- Zn6Hf7N14 (P3), interstitial H: r2SCAN meta-GGA binding energy of a single interstitial H atom 2.36 eV, V(host + one H atom) − V(host) -0.2 Å3, change in the cell's net magnetic moment due to a single hydrogen interstitial 0.00 μ_B
- Al$_{2}$CS (#122), S self-interstitial, at the chemical potential limit most favorable to the defect: r2SCAN with HSE06 band edges defect formation energy of the +1 charge state for E$_{F}$ at the valence band edge 4.17 eV, defect formation energy of the 0 charge state for E$_{F}$ at the valence band edge 5.68 eV, defect formation energy of the -1 charge state for E$_{F}$ at the valence band edge 9.04 eV
- Cr$_{2}$Ni$_{9}$Sb (#123): r2SCAN meta-GGA Bader volume averaged over Cr sites 9.8 Å3, Bader volume averaged over Ni sites 11.4 Å3, Bader volume averaged over Sb sites 15.7 Å3
- BaHfCl6 (C2/c): r2SCAN+rVV10 E$_{f}$ -2.52 eV atom⁻¹